First-principles data

| Compound | Symmetry | Case | Method | Remark | Result | experiment |
|---|---|---|---|---|---|---|
| Sr3GaN3 | P63/m | La on Sr's site, in the growth that favours it most | r2SCAN with HSE06 band edges | - | formation energy with the Fermi level at midgap -0.69 eV | - |
| monoclinic Ti5Sb | C2/m | double counting: fixed, bands: r2scan, kelvin: 600 | r2SCAN+DMFT at 600 K with a fixed double counting, paramagnetic | - | E_g (DMFT, paramagnetic) 0.0 eV; m*/m_DFT from DMFT 1.36; γ per formula unit (DMFT) 32.8 mJ/(mol K²); long-time μ_loc (DMFT) 0.43 μ_B; instantaneous local moment from dynamical mean-field theory 1.69 μ_B | - |
| tetragonal La2Pd5Zn | I4mm | - | r²SCAN | - | unscreened Drude plasma energy 2.60 eV; first (lowest) plasmon energy 11.22 eV; negative of the ratio of the real to the imaginary part of the permittivity at 633 nm 0.05; solar-weighted absorptance of an optically thick sample 47 %; luminous transmittance of a 10 nm thick film 33 %; width of the photon-energy range with hyperbolic dispersion 0.00 eV | - |
| tetragonal WIrPt2(111) slab | I-4m2 | - | r²SCAN | - | WF 4.98 eV | - |
| cubic BAs | F-43m | C on As's site next to a vacancy of As | HSE06 | C_As–v_As(-1) can rearrange into a lower defect; shallow levels aren't counted | minimum stable defect charge q -1 e | - |
| CdI2-type titanium ditelluride | - | +0.5% strain applied along the [1-100] axis | r2SCAN+D3(BJ) | - | unit cell dimension a 3.794 Å; cell parameter along the c axis 6.528 Å; mass per unit volume 6.204 g/cm^3; nearest-neighbor distance averaged over all atoms 2.761 Å; d_min(Te–first shell) 2.761 Å; longest center-to-vertex distance in the Te coordination polyhedron 2.765 Å | unstrained TiTe2 (CdI2 type, P-3m1): a = 3.757 Å; unstrained TiTe2 (hexagonal, P-3m1): density 6.34 g/cm³ |
| tetragonal MgHgTe2 | I-42d | external pressure of 3 GPa | PBEsol | - | V/N 31.7 Å3/atom | - |
| Cu3Au-type Pd3Sn | - | n-type carriers | r2SCAN with spin–orbit coupling | The undoped crystal's own electrons and holes change the coefficient by 10 μV/K or more up to 10²¹ per cm³ at 300 K, up to 10²¹ at 600 K and up to 10²¹ at 900 K, and the second set's often at heavier doping and lower temperature too. Those values, of which some even have their sign reversed, hang on the overlap, and on giving electrons and holes the same relaxation time | Seebeck coefficient S at T = 900 K and doping concentration 1e+18 cm⁻³ 61 μV K⁻¹; Seebeck coefficient S at T = 900 K and doping concentration 1e+19 cm⁻³ 61 μV K⁻¹; Seebeck coefficient S at T = 900 K and doping concentration 1e+20 cm⁻³ 58 μV K⁻¹; Seebeck coefficient S at T = 900 K and doping concentration 1e+21 cm⁻³ -1 μV K⁻¹ | - |
| Sr5Rh2Sb | I4/mcm | - | r²SCAN | - | ħω_p 1.67 eV; rms Fermi velocity ⟨v_F²⟩^(1/2) 2.72 ×10⁵ m/s; electrical resistivity times electron MFP 55.2 ×10⁻¹⁶ Ω m²; smallest intraband plasma frequency 1.61 eV; max. plasma freq. 1.77 eV; electrical resistivity times electron mean free path (ρ·λ) for transport along the best axis 50.8 ×10⁻¹⁶ Ω m² | - |
| CaLaCrWO6 | Pc | - | r2SCAN+U | - | calculated band gap E_g 1.38 eV | - |
| C14H8CuN4S2 | C2/c | - | r2SCAN+rVV10 | - | μ_0M 0.035 T | - |
| monoclinic Ag5Au4Al2 | P2/m | - | r²SCAN | - | N(E_F) including spin-orbit coupling 0.26 per eV per atom | - |
| GdY(PO4)2 | I-4m2 | - | r2SCAN with spin–orbit coupling | - | net spin magnetization 0.56 T | - |
| amorphous Hf55Al25Si13Ti7 oxide | - | - | r2SCAN+rVV10 | a learned potential made the glass | constant-volume specific heat (harmonic approximation, 500 K) 0.436 J/g·K; constant-volume specific heat (harmonic approximation, 600 K) 0.454 J/g·K | - |
| trigonal CoPt2O6 | P-31m | - | r2SCAN+U | - | σ_abs/V for a small spherical nanoparticle in water at λ = 400–700 nm 7.7 μm²/μm³; σ_abs/V for a small spherical nanoparticle in water at λ = 700–1350 nm 12 μm²/μm³ | - |
| rhombohedral SrTiF6 (strontium hexafluorotitanate) | R-3m | - | r²SCAN | - | minimum optical phonon frequency ω_min at the Γ point (imaginary modes negative) -48.05 cm-1; average electronic part of the relative permittivity 2.518; long-wavelength index of refraction (isotropic average) 1.587; refractive index difference n_e − n_o 0.041 | - |